Simulation summary

DFT-r2SCAN gives Li5SnAs3 (space group #15) a real relative permittivity (n² − k²) at 633 nm of 6.4 and an ε2 at 633 nm of 6.2. DFT-r2SCAN gives YZnGa (space group #187) a real relative permittivity (n² − k²) at 633 nm of -4.1 and an ε2 at 633 nm of 12. DFT-r2SCAN gives SrCaSi2 (space group Pmc21) a real relative permittivity (n² − k²) at 633 nm of 16 and an ε2 at 633 nm of 12. DFT-r2SCAN predicts that skutterudite NdRu4Sb12 has a real relative permittivity (n² − k²) at 633 nm of 17 and an ε2 at 633 nm of 19. DFT-r2SCAN gives Hf2Ru3In (space group P4/mmm) a real relative permittivity (n² − k²) at 633 nm of 12 and an ε2 at 633 nm of 17. DFT-r2SCAN gives AgAu5Zn8 (space group I-4) a real relative permittivity (n² − k²) at 633 nm of -20 and an ε2 at 633 nm of 23. DFT-r2SCAN predicts that NiRu4Al5 (space group P4/mmm) has a real relative permittivity (n² − k²) at 633 nm of -2.8 and an ε2 at 633 nm of 6.3. DFT-r2SCAN gives Ba2Pt4ZnIn3 (space group #115) a real relative permittivity (n² − k²) at 633 nm of -7.8 and an ε2 at 633 nm of 13. DFT-r2SCAN gives La3Ga3Al2 (space group #63) a real relative permittivity (n² − k²) at 633 nm of 1.1 and an ε2 at 633 nm of 19. DFT-r2SCAN predicts that Nb3Mo5 (space group #229) has a real relative permittivity (n² − k²) at 633 nm of -2.2 and an ε2 at 633 nm of 25. DFT-r2SCAN gives La8Ag2In (space group #12) a real relative permittivity (n² − k²) at 633 nm of -12 and an ε2 at 633 nm of 22. DFT-r2SCAN gives Ti2WZn (space group #123) a real relative permittivity (n² − k²) at 633 nm of 5.4 and an ε2 at 633 nm of 22. DFT-r2SCAN gives LaPd4CuIn2 (space group #166) a real relative permittivity (n² − k²) at 633 nm of -6.9 and an ε2 at 633 nm of 10. DFT-r2SCAN predicts that MgAuZn3 (space group P21/m) has a real relative permittivity (n² − k²) at 633 nm of -24 and an ε2 at 633 nm of 26. DFT-r2SCAN gives MgZrRh (space group #62) a real relative permittivity (n² − k²) at 633 nm of 1.4 and an ε2 at 633 nm of 16. r²SCAN+rVV10 predicts that CaY5As6 (space group #12) has a real relative permittivity (n² − k²) at 633 nm of 4.3 and an ε2 at 633 nm of 7.9. DFT-r2SCAN predicts that WMn4Ru (space group #216) has a real relative permittivity (n² − k²) at 633 nm of 1.9 and an ε2 at 633 nm of 38. DFT-r2SCAN gives YRu2Si2 (space group #139) a real relative permittivity (n² − k²) at 633 nm of 6.1 and an ε2 at 633 nm of 15. DFT-r2SCAN gives Mg2In7 (space group P-31m) a real relative permittivity (n² − k²) at 633 nm of -40 and an ε2 at 633 nm of 20. DFT-r2SCAN predicts that L11 NiCu has a real relative permittivity (n² − k²) at 633 nm of -11 and an ε2 at 633 nm of 21. DFT-r2SCAN gives LaCuAsP (space group #139) a real relative permittivity (n² − k²) at 633 nm of 4.2 and an ε2 at 633 nm of 11. DFT-r2SCAN gives Ca2Au15Sn2 (space group #166) a real relative permittivity (n² − k²) at 633 nm of -9.9 and an ε2 at 633 nm of 14. DFT-r2SCAN predicts that La2Zn3Ge4 (space group Cmce) has a real relative permittivity (n² − k²) at 633 nm of -1.0 and an ε2 at 633 nm of 25. r²SCAN+rVV10 gives Sr2Pd4AgBi3 (space group #115) a real relative permittivity (n² − k²) at 633 nm of -3.4 and an ε2 at 633 nm of 13.